First-principles data

r²SCAN predicts that rhombohedral Ti3PtN (R-3c) has a resistivity times mean free path along worst axis of 28.3 ×10⁻¹⁶ Ω m².

r²SCAN predicts that orthorhombic NiRu2Pt (Pmma) has a resistivity times mean free path along worst axis of 16.5 ×10⁻¹⁶ Ω m².

r²SCAN gives tetragonal ordered Mg4.5Zn0.5Ga (P4/mmm) a resistivity times mean free path along worst axis of 11.2 ×10⁻¹⁶ Ω m².

r²SCAN gives tetragonal Zr5AuZn4 (P4/mmm) a resistivity times mean free path along worst axis of 70.9 ×10⁻¹⁶ Ω m².

r²SCAN predicts that orthorhombic V5Rh6Ga (Immm) has a resistivity times mean free path along worst axis of 72.1 ×10⁻¹⁶ Ω m².

r²SCAN predicts that tetragonal Ca2Rh3IrSn4 (P-4m2) has a resistivity times mean free path along worst axis of 42.9 ×10⁻¹⁶ Ω m².

r2SCAN+rVV10 predicts that Th3BSe2 (C2/m) has a resistivity times mean free path along worst axis of 55.7 ×10⁻¹⁶ Ω m².

r²SCAN gives hexagonal TiTa4S8 (P63/mmc) a resistivity times mean free path along worst axis of 99.7 ×10⁻¹⁶ Ω m².

r²SCAN predicts that monoclinic Sr2Ru2Ge2N (C2/m) has a resistivity times mean free path along worst axis of 63.2 ×10⁻¹⁶ Ω m².

r²SCAN predicts that Fe5Ga3Sn2 (Cmcm) has a resistivity times mean free path along worst axis of 22.3 ×10⁻¹⁶ Ω m² and a spin polarisation of current of 69 %.

r²SCAN predicts that orthorhombic ZrNi6Al6 (Immm) has a resistivity times mean free path along worst axis of 28.0 ×10⁻¹⁶ Ω m² and a spin polarisation of current of -4 %.

r²SCAN predicts that monoclinic chromium diarsenide (CrAs2) (C2/m) has a resistivity times mean free path along worst axis of 65.8 ×10⁻¹⁶ Ω m².

r²SCAN gives tetragonal Mn2PdPt (I4/mmm) a resistivity times mean free path along worst axis of 49.9 ×10⁻¹⁶ Ω m².

r²SCAN gives tetragonal Cu4AgZn8 (I4/mmm) a resistivity times mean free path along worst axis of 15.4 ×10⁻¹⁶ Ω m².

r²SCAN predicts that tetragonal Hf4AlP (I422) has a resistivity times mean free path along worst axis of 34.1 ×10⁻¹⁶ Ω m².

r²SCAN gives Ba2RhZn6 (P-3m1) a resistivity times mean free path along worst axis of 19.5 ×10⁻¹⁶ Ω m².

r²SCAN predicts that tetragonal LaTiIr2Zn (I-4m2) has a resistivity times mean free path along worst axis of 21.3 ×10⁻¹⁶ Ω m².

r²SCAN gives ZrAuZnSn (Pmmm) a resistivity times mean free path along worst axis of 21.9 ×10⁻¹⁶ Ω m².

r²SCAN gives orthorhombic Ca6ZnAl2 (Immm) a resistivity times mean free path along worst axis of 56.6 ×10⁻¹⁶ Ω m² and a spin polarisation of current of 1 %.

r2SCAN+rVV10 predicts that monoclinic Ta2RhSe6 (C2/m) has a resistivity times mean free path along worst axis of 278 ×10⁻¹⁶ Ω m².

r²SCAN predicts that LaHfGe (I4/mmm) has a resistivity times mean free path along worst axis of 71.0 ×10⁻¹⁶ Ω m² and a spin polarisation of current of 35 %.

r²SCAN gives monoclinic Sr2ZnGe2 (C2/m) a resistivity times mean free path along worst axis of 281 ×10⁻¹⁶ Ω m².

r²SCAN gives orthorhombic Sr2RuPtIn4 (Amm2) a resistivity times mean free path along worst axis of 34.1 ×10⁻¹⁶ Ω m².

r²SCAN gives hexagonal HfTiCSb (P63mc) a resistivity times mean free path along worst axis of 17.3 ×10⁻¹⁶ Ω m².

r²SCAN predicts that orthorhombic LaMg4Pt (Pmma) has a resistivity times mean free path along worst axis of 23.4 ×10⁻¹⁶ Ω m².

r²SCAN gives LaMg4Cu2 (P42/mnm) a resistivity times mean free path along worst axis of 24.8 ×10⁻¹⁶ Ω m².

r²SCAN predicts that tetragonal Ca3Ag2Zn (P4/mmm) has a resistivity times mean free path along worst axis of 10.5 ×10⁻¹⁶ Ω m².

r²SCAN predicts that tetragonal Ca2Ni4AlGe3 (P-4m2) has a resistivity times mean free path along worst axis of 20.4 ×10⁻¹⁶ Ω m².

r²SCAN predicts that tetragonal SrYPd2 (P4/mmm) has a resistivity times mean free path along worst axis of 14.2 ×10⁻¹⁶ Ω m².

r2SCAN+rVV10 gives monoclinic Ba8RhCu2 (C2/m) a resistivity times mean free path along worst axis of 87.1 ×10⁻¹⁶ Ω m² and a spin polarisation of current of -3 %.

r²SCAN gives Mg3AgGa (C2/m) a resistivity times mean free path along worst axis of 15.5 ×10⁻¹⁶ Ω m².

r²SCAN gives triclinic RhNb3S6 (P-1) a resistivity times mean free path along worst axis of 95.0 ×10⁻¹⁶ Ω m².